DFT results

compound, symmetry, system, functional, result
Tl₂CuNiCl₆, No. 139, -, r2SCAN+U, volume 23.3 Å³/atom
SrIn₂CrBr₆, No. 2, -, r2SCAN+U+rVV10, electron effective mass 3.70 m_e
K₂Cl₃F₆, No. 2, -, r2SCAN meta-GGA, energy above hull 27 meV/atom; cohesive energy 2.47 eV/atom; density 2.32 g/cm³
tetragonal Li₂CN₂(101)/monoclinic MgMoO₄(010) heterojunction, -, -, r2SCAN+rVV10 with HSE06 band edges, valence offset (film less substrate) 2.18 eV; conduction offset (film less substrate) 1.98 eV
C10H10CoI, Cmcm, -, r2SCAN + SOC, valence spin splitting 0.00 meV; valence spin splitting coefficient α 0.00 eV Å; conduction spin splitting 0.00 meV; conduction spin splitting coefficient α 0.00 eV Å
ScAsTe, P4/nmm, -, r2SCAN meta-GGA, mass that the first step takes up as O2 3.2 %
Hf₆RuBi₂, No. 189, -, r2SCAN meta-GGA, mean Bader basin volume (Hf) 18.1 Å³; mean Bader basin volume (Ru) 25.7 Å³; mean Bader basin volume (Bi) 30.9 Å³
TbRhSb, Pnma, -, r2SCAN meta-GGA, bulk modulus 121 GPa
HoAu₂, No. 139, -, r2SCAN meta-GGA, plasma frequency 5.16 eV; rms Fermi velocity 7.96 ×10⁵ m/s; resistivity times mean free path 15.5 ×10⁻¹⁶ Ω m²; lowest plasma frequency 5.06 eV; highest plasma frequency 5.35 eV; resistivity times mean free path along best axis 13.6 ×10⁻¹⁶ Ω m²
In2Ti5N3, R-3m, "(0001) surface, ending in In over Ti and N", r2SCAN meta-GGA, work function 3.89 eV
B₄P₂Br₄, No. 14, -, r2SCAN+rVV10, energy above hull 256 meV/atom; cohesive energy 4.08 eV/atom; density 2.90 g/cm³
Zr₅C₃N₂, No. 166, -, r2SCAN meta-GGA, superconducting gap 0.092 meV; London penetration depth 41 nm; coherence length 1400 nm; Sommerfeld coefficient with phonon enhancement 6.6 mJ/(K² mol of formula units); states of both spins at Fermi level 0.20 per eV per atom; plasma energy 5.6 eV
In2GaPuI6, R3, -, r2SCAN+rVV10, magnetic moment 0.00 μB/atom
SrPtZnGa₂, No. 119, -, r2SCAN meta-GGA, interband ε2 (0.5 eV) 66; interband ε2 (0.75 eV) 39; interband ε2 (1 eV) 20; interband ε2 (1.25 eV) 14; interband ε2 (1.5 eV) 14; interband ε2 (2 eV) 9.9
LiScVO₄, No. 74, -, r2SCAN+U shifted to the HSE06 gap, onset of direct absorption at 1 per μm 3.18 eV; theoretical onset above band gap 0.56 eV; onset of direct absorption at 10 per μm 4.71 eV; direct absorption at 589 nm 0.00 per μm; efficiency of an ideal solar cell 0.5 μm thick by direct absorption 1.4 %
Pd5CuAu2, I4/mmm, -, r2SCAN meta-GGA, volume 15.2 Å³/atom